compound	space group	theory	remark	result
Ni₃Pt₂Si₄	P3m1	HSE	doubtful: it relaxed to a cell whose proportions differ from the given one's by over 8%	unit cell volume (9 atoms) 124.0 Å³
Al₄InRh₅	P4/mmm	r²SCAN	-	cell volume 138.7 Å³; number of formula units Z 1
body-centered cubic K	-	GGA-PBE	-	volume of the conventional unit cell (2 atoms) 128.6 Å³
ScTa3N6	Ia-3	r2SCAN+rVV10	-	unit cell volume 932.0 Å³; number of atoms in the cell 80
WTi	Cmmm	EAM (force field)	-	conventional cell volume (Z = 2) 67.16 Å³; volume per atom 16.79 Å³
LaHfNO2	Pmma	LAK	-	conventional cell volume (Z = 2) 143.4 Å³
Sn2CSi5	Cmm2	GGA-PBEsol	-	unit cell volume 323.5 Å³; number of atoms in the cell 16
L12 Pt₃Ti	-	r²SCAN	-	cell volume 60.45 Å³; number of atoms in the cell 4
FeMnLi₂O₄	I4̄m2	GGA-PBE	-	conventional cell volume 143.3 Å³; number of formula units Z 2
Co₃LaSr₂O₈	Pbcm	r2SCAN+U	-	unit-cell volume 698.3 Å³; number of atoms in the cell 56
RuSn4P4	P1	r²SCAN	-	cell volume V 199.1 Å³; number of atoms in the cell 9; volume per atom 22.12 Å³
Al₁₂W	Im3̄	GGA-PBEsol	-	conventional cell volume (26 atoms) 428.6 Å³
In₂PdSiSe₆	P2/c	r2SCAN+rVV10	-	volume of the conventional unit cell (20 atoms) 516.6 Å³
zinc-blende AlSb	-	PET-MAD-S 1.6 (machine-learned potential)	-	volume of the unit cell (8 atoms) 236.5 Å³
Ga₈Co₃Y₃	Immm	r²SCAN	-	unit cell volume (28 atoms) 476.8 Å³
RuLiF₆	R3̄	GGA-PBEsol	-	unit cell volume (hexagonal axes, Z = 3) 318.2 Å³
ZnBaGeSe₄	Ama2	r²SCAN	-	unit cell volume (28 atoms) 821.8 Å³
GaZn₂PN₄	I4̄	DFT-LDA	-	cell volume V (16 atoms) 165.7 Å³; volume per atom 10.36 Å³
icosahedral boron arsenide (B₆As)	-	r²SCAN	-	conventional cell volume (hexagonal axes) 387.2 Å³; number of atoms in the cell 42; volume per atom 9.220 Å³
TiTaF7	Imma	r2SCAN+U+rVV10	-	volume of the conventional unit cell 576.7 Å³; number of atoms in the cell 36
In5Ta5O4(CN2)F20	Cm	HSE	-	cell volume (74 atoms) 1573 Å³
La3AgSiS7	P63	r²SCAN	-	cell volume V (24 atoms) 555.1 Å³
Pd₅Te₆	P3̄1m	r²SCAN	-	volume of the unit cell (22 atoms) 504.7 Å³
InAg₂Au	I4/mmm	PET-OMat-S (machine-learned potential)	-	cell volume 151.2 Å³; number of formula units Z 2; volume per atom 18.90 Å³
apatite-type Ca₅P₃O₁₂Br	-	HSE	-	unit cell volume (Z = 2) 564.5 Å³
wurtzite InSb	P63mc	GGA-PBE	-	unit-cell volume (4 atoms) 146.0 Å³; volume per atom 36.50 Å³
Ca₃Se₂O₆Cl₂	C2/m	r²SCAN	-	cell volume 478.9 Å³; number of formula units Z 2
AlInAc₂O₆	R3̄	r²SCAN	-	volume of the conventional unit cell (hexagonal axes) 389.7 Å³; number of formula units Z 3
Zr₅Si₄	P4₁2₁2	r²SCAN	-	unit-cell volume (36 atoms) 666.0 Å³
InTa₈	I4/mmm	GGA-PBEsol	-	cell volume V 324.6 Å³; number of formula units Z 2
Pb2CdS2Se	Cm	SevenNet-l3i5 (machine-learned potential)	-	unit cell volume 328.4 Å³; number of formula units Z 2; volume per atom 27.36 Å³
NbMo₃S₄Se₄	P3m1	PBE+D3(BJ)	-	unit cell volume 225.4 Å³; number of atoms in the cell 12